First-principles data

Li2AlF5 (space group Cmcm) by r2SCAN => unit cell volume 343.4 Å³, number of atoms in the cell 32
PaOs2Si2 (space group I4/mmm) by r2SCAN => unit cell volume (Z = 2) 166.1 Å³
Cu2NF (space group P-4m2) by PBE => unit cell volume (4 atoms) 48.46 Å³, volume per atom 12.12 Å³
Cr2OSe (space group R-3m) by PBEsol (remark: not the ground state) => unit cell volume (hexagonal axes, 12 atoms) 161.4 Å³
AlMo (space group C2/m) by PET-OMAD-S (machine-learned potential) => unit cell volume 180.0 Å³, number of formula units Z 6
RbAlO2 (space group I-42d) by PBE => unit cell volume 255.8 Å³, number of formula units Z 4, volume per atom 15.99 Å³
defect chalcopyrite mercury thiogallate (space group I-4) by PBE => unit cell volume (Z = 2) 332.2 Å³, volume per atom 23.73 Å³
LaPd2Sb2 (space group P4/nmm) by MACE-MPA-0 (machine-learned potential) => unit cell volume (Z = 2) 232.7 Å³
Mg2Zn2S3Se (space group P4/mmm) by PBEsol => unit cell volume 138.4 Å³, number of atoms in the cell 8, volume per atom 17.30 Å³
LuSF (space group P4/nmm) by r2SCANh => unit cell volume (6 atoms) 91.80 Å³
TaWAl6 (space group P4/mmm) by r2SCAN => unit cell volume (8 atoms) 122.1 Å³
K2NaN9 (space group C2/m) by r2SCAN => unit cell volume 434.3 Å³, number of formula units Z 2
MgZnPb2As4 (space group I-4) by PBEsol => unit cell volume 441.9 Å³, number of formula units Z 2
YIrH6 (space group R-3m) by r2SCAN => unit cell volume (hexagonal axes) 200.5 Å³, number of formula units Z 3
MgOCl (space group C2/m) by rVV10 => unit cell volume 190.1 Å³, number of formula units Z 4
LiCuHfBr6 (space group R3) by r2SCAN+D3(BJ)-ATM => unit cell volume (hexagonal axes, Z = 3) 730.4 Å³